K3TlAl4Te8 in Cc, No. 9; at 0 K, r2SCAN; constant-strain EO figure of merit n³r in the most favorable direction 75.8 pm/V; maximum ratio of clamped n³r to the dielectric constant in the field direction 8.24 pm/V